Simulation summary

formula  space group  case  method  minimum direct energy gap Eg from HSE06-based G₀W₀ [eV]  excess of the smallest direct quasiparticle bandgap over the fundamental one in one-shot GW from HSE06 [eV]
monoclinic ZnGa2SnN4  Pc  start: HSE06  G₀W₀@HSE06  2.62  0.00